Compound  Space group  System  experimental value  Functional  Remark  Result
rutile tin(IV) oxide  P4₂/mnm  Alᵢ center, under the most favorable growth conditions for the defect  -  r2SCAN with HSE06 band edges  further charges may be stable  formation energy (charge +3, Fermi level at VBM) -5.19 eV; formation energy (charge +2, Fermi level at VBM) -2.57 eV; formation energy (charge 0, Fermi level at VBM) 2.99 eV
LaKSe₂  P3̄m1  -  -  r2SCAN meta-GGA  -  direction-averaged hole mass mh (harmonic mean) 0.691 m₀
Al₁₂Bi₂Sr₆O₂₇  R3  -  -  r2SCAN meta-GGA  -  E_f -3.13 eV per atom
ScBiBa₂O₆  Fm3̄m  -  -  HSE06 hybrid DFT  -  calculated direct gap Eg^dir 3.48 eV; calculated band gap with SOC 3.50 eV; calculated min. direct gap (incl. SOC) 3.52 eV
Mn2S3  C2/m  -  -  r2SCAN meta-GGA  -  magnetisation μ0M 1.00 T; P(EF) 100 %
tetragonal BaTiO₃(110)/cubic Li₂Te(111) stack, lattice match 2  -  -  -  r2SCAN+rVV10 with HSE06 band edges  -  hole barrier from BaTiO₃ into Li₂Te -2.51 eV; electron barrier from Li₂Te into BaTiO₃ -2.14 eV
WFe2  Fd-3m  -  -  r2SCAN + SOC  -  tungsten orbital moment m_orb for S ∥ a -0.032 μB; iron orbital moment m_orb for S ∥ a 0.082 μB
BaSrCu2P2  P-3m1  -  -  PET-OMAD-S (machine-learned potential)  -  E_f -0.81 eV per atom
ordered TiMg₀.₅Zn₀.₅Ga  P6̄m2  (1,1) superlattice  -  PET-MAD-S 1.6 (machine-learned potential)  -  E_f -0.26 eV per atom
Ir₂HfSc  I4/mmm  (1 0 0) surface plane, 4.4 Å thick layer  -  HSE06 hybrid DFT  -  workfunction 3.94 eV
BaBr₄  P1̄  -  -  r2SCAN+rVV10  -  main component Vzz of the EFG tensor at Ba 5.51 ×10²¹ V/m²; (Vxx − Vyy)/Vzz at the Ba site 0.57; abs(CQ) for Ba 31.4 MHz; Ba NQR frequency ν_NQR (highest line) 16.5 MHz
Sc₃Y  Pmm2  -  -  r2SCAN meta-GGA  -  net magnetic moment μ 0.69 μB per atom
Ta2Si  I4/mcm  +2.4% uniaxial strain along [100]  -  r2SCAN meta-GGA  without LO-TO splitting  top zone-centre optical mode 441 cm⁻¹
InZn₂Ba₅  I4/mcm  -  -  r2SCAN meta-GGA  -  K0 18 GPa
PtCuBa₂O₆  P3̄m1  -  -  r2SCAN meta-GGA  -  θCW 175 K
ordered Hf₀.₅Zr₀.₅SnSe₄  P3m1  P_Se center (site 7 of 8), 1 out of 32  -  r2SCAN+D3(BJ)  -  ΔE_sub 2.24 eV
GaNiCo₈Ti₂  P3m1  -  -  DFT (PBEsol)  -  average volume per atom 11.5 Å^3/atom
PdIrGe₂  Pmn2₁  -  -  r2SCAN meta-GGA  -  real part of the relative permittivity at 633 nm 7.7; ε2 at 633 nm 20
V₂O₄F  Cc  -  -  r2SCAN+U  -  average volume per atom 14.2 Å^3/atom
PtTiGe₂  Pmc2₁  +3% uniaxial strain parallel to [010]  -  DFT (PBEsol)  -  average volume per atom 16.2 Å^3/atom
Ti₂Sr₂O₅  P4/mmm  -  -  r2SCAN+U  -  Ti–O nearest-neighbor distance 1.95 Å; Sr–O nearest-neighbor distance 2.64 Å
W₂TaN₃  R32  lattice fixed to that of TaV₂N₃  -  PET-MAD-S 1.6 (machine-learned potential)  -  K0 537 GPa
scheelite-type Mo₂LaNaO₈  I4̄  -  Mo2LaNaO8 (scheelite, I41/a): density 4.79 g/cm³ (single crystal)  r2SCAN meta-GGA  -  ΔE_hull 0.0 meV atom⁻¹; cohesive energy of the solid 5.88 eV per atom; mass density 4.83 g cm⁻³
tantalum germanium barium oxide glass (Ge/(Ta+Ge+Ba) = 0.24, Ba/(Ta+Ge+Ba) = 0.09)  -  -  -  r2SCAN+rVV10  a learned potential made the glass  ρ 6.708 g cm⁻³; tensile modulus 81.425 GPa; mean cation coordination number 5.639; mean bond distance 2.068 Å; energy of formation -2.790 eV per atom
Tl3Tb2HoSe6  C2/m  -  -  r2SCAN+rVV10 shifted to the HSE06 gap  -  real part of the refractive index for E ∥ a at 589 nm 2.95; index of refraction along b at a wavelength of 589 nm 2.95; refractive index at 589 nm normal to the ab plane 3.07
Zn₆Mo  Fm3̄m  -  -  r2SCAN meta-GGA  -  shear modulus 52 GPa; tensile modulus 134 GPa
NiLi₂O₂  -  slab model of the (0001) surface, ~10 Å thick  -  AM05  -  net magnetic moment μ 0.40 μB per atom
MnTe (manganese monotelluride)  I4/m  -  MnTe (hexagonal, P63/mmc): optical gap 1.25 eV (300 K, optical absorption and reflection)  PBEsol+DMFT  -  calculated electronic band gap 0.00 eV
ZnPtPdZr  I4̄m2  -  -  r2SCAN meta-GGA  -  real part of the relative permittivity at 633 nm 5.7; ε2 at 633 nm 22
YSc5  P-62m  -  -  r2SCAN meta-GGA  -  volume dependence of the magnetic moment, ∂ln m/∂ln V 0.01; incompressibility K 53.3 GPa
TaMnRa₂O₆  I4/mmm  -  -  r2SCAN+U  -  modulus of the Mn atomic spin moment with SO coupling 3.35 μB
PtTa₂Se₇  C2/m  -  -  r2SCAN+rVV10  -  energy per unit area required to peel a layer from the bulk 22.4 meV/Å²; E_exf 75 meV atom⁻¹; monolayer WF 5.24 eV; layer thickness between outermost atomic planes 5.89 Å; layer-to-layer distance in the crystal 6.71 Å